Sr₃Pd₄Sn₂As₂ (No. 164)
functional: r²SCAN
bare Drude plasma energy: 3.94 eV
unscreened plasma energy (minimum over polarisation directions): 0.43 eV
lowest plasmon excitation energy: 12.34 eV
LSPR quality factor −ε′/ε″ (λ = 633 nm): 0.55
total solar absorptance of an opaque surface: 44 %
visible light transmission (VLT) through a 10 nm film: 49 %

NiTe (No. 160)
functional: r²SCAN
bare Drude plasma energy: 3.75 eV
unscreened plasma energy (minimum over polarisation directions): 2.74 eV
lowest plasmon excitation energy: 18.40 eV
LSPR quality factor −ε′/ε″ (λ = 633 nm): 0.39
total solar absorptance of an opaque surface: 41 %
visible light transmission (VLT) through a 10 nm film: 28 %

Sc₂RuAu (No. 123)
functional: r²SCAN
bare Drude plasma energy: 5.55 eV
unscreened plasma energy (minimum over polarisation directions): 4.70 eV
lowest plasmon excitation energy: 11.80 eV
LSPR quality factor −ε′/ε″ (λ = 633 nm): 0.11
total solar absorptance of an opaque surface: 41 %
visible light transmission (VLT) through a 10 nm film: 34 %

Nb3Rh2Pt (P4/mmm)
functional: r²SCAN
bare Drude plasma energy: 6.67 eV
unscreened plasma energy (minimum over polarisation directions): 6.09 eV
lowest plasmon excitation energy: 12.31 eV
LSPR quality factor −ε′/ε″ (λ = 633 nm): 0.12
total solar absorptance of an opaque surface: 34 %
visible light transmission (VLT) through a 10 nm film: 13 %

RbPTeSe₃ (No. 12)
functional: r2SCAN+rVV10
bare Drude plasma energy: 2.52 eV
unscreened plasma energy (minimum over polarisation directions): 0.60 eV
lowest plasmon excitation energy: 14.67 eV
total solar absorptance of an opaque surface: 68 %
visible light transmission (VLT) through a 10 nm film: 65 %
hyperbolic bandwidth: 1.13 eV

W6Ni6C (Fd-3m)
functional: r²SCAN
bare Drude plasma energy: 2.33 eV
LSPR quality factor −ε′/ε″ (λ = 633 nm): 0.17
total solar absorptance of an opaque surface: 34 %
visible light transmission (VLT) through a 10 nm film: 17 %
absorptive part ε_2 of the interband dielectric function averaged from 800 to 2500 nm: 70

LiPt₂Al (No. 139)
functional: r²SCAN
bare Drude plasma energy: 7.31 eV
unscreened plasma energy (minimum over polarisation directions): 6.41 eV
lowest plasmon excitation energy: 21.00 eV
LSPR quality factor −ε′/ε″ (λ = 633 nm): 0.57
total solar absorptance of an opaque surface: 32 %
visible light transmission (VLT) through a 10 nm film: 27 %